Calculated properties

- Mg2SiO4 (Fd-3m), Hf substituting for Mg, 1 in 8: HSE06 hybrid DFT (remark: doubtful) ΔE_sub 3.3 eV
- rhombohedral HfWTi2C4 (R-3m, no. 166), N_C (next to 3 Hf and 3 Ti), 1 of 16 replaced: r2SCAN meta-GGA ΔE_sub -2.0 eV
- monoclinic Gd2O3, La_Gd (site 2 of 3), 1 of 12 replaced: DFT (PBEsol) ΔE_sub 0.3 eV
- B5N3As2 (Cm), Te substituting for As (site 1 of 2), 1 in 6: r2SCAN meta-GGA ΔE_sub 4.7 eV
- rhombohedral Cd4Hg3Te7 (R3m, no. 160), Mn_Cd (site 3 of 4), 1 of 12 replaced: DFT (PBEsol) (remark: doubtful: it includes the strain energy of another functional's geometry) ΔE_sub 0.9 eV
- Ag7Al3 (Pm), Cd substituting for Ag (site 3 of 7), 1 in 28: PET-OMat-S (machine-learned potential) ΔE_sub 0.0 eV
- 15R-SiC, vanadium dopant on a Si site (site 5 of 5), 1 of 35 replaced: r2SCAN+D3(BJ)-ATM (remark: doubtful: the cell isn't fully relaxed) ΔE_sub 2.3 eV
- orthorhombic TiSi2C3 (Imm2, no. 44), Ga_Si, 1 of 10 replaced: LAK (remark: doubtful: it includes the strain energy of another functional's geometry) ΔE_sub 2.4 eV
- rhombohedral V3Mo4 (R-3, no. 148), W_Mo (next to 2 Mo and 6 V), 1 of 16 replaced: HSE06 hybrid DFT ΔE_sub 0.1 eV
- trirutile Ta2VO6, P_O (site 2 of 2), 1 of 24 replaced: r2SCAN+rVV10 (remark: not the ground state; doubtful: it includes the strain energy of another functional's geometry) ΔE_sub 7.0 eV